{"compound": "CsSb2S4", "space_group": "No. 2", "method": "r²SCAN with independent particles and HSE06's gap, at 589 nm", "birefringence at 589 nm, if that lies below the direct gap": 0.460, "refractive index at 589 nm, if that lies below the direct gap": 3.20}